La2O2Te (P-3m1) by r²SCAN -> net magnetic moment 0.00 μB/formula unit
NbRh4Be3 (P4/mmm) by r²SCAN -> net magnetic moment 0.00 μB/formula unit
Li2PdH4 (I4/mmm) by PBE -> net magnetic moment 0.00 μB/formula unit
Cu6ScO8Cl (Fm-3m) by r²SCAN -> net magnetic moment 2.00 μB/formula unit
Rh2Ir (R-3m) by PBEsol -> net magnetic moment 0.00 μB/formula unit
Mn6GaBi (P-6m2) by LDA (remark: another spin order may be lower) -> net magnetic moment 7.86 μB/formula unit
TaNi2Te3 (P21/m) by r2SCAN+rVV10 -> net magnetic moment 0.00 μB/formula unit
MnInTiTe3 (P21/m) by r2SCAN+rVV10 -> net magnetic moment 0.00 μB/formula unit